DFT results

We ran DFT (r2SCAN) on SrNiGe (space group Cmce) and found that its D<sub>calc</sub> is 5.27 g cm⁻³, its atomization energy per atom is 3.99 eV/atom and its total DOS at the Fermi energy is 0.722 per eV per atom.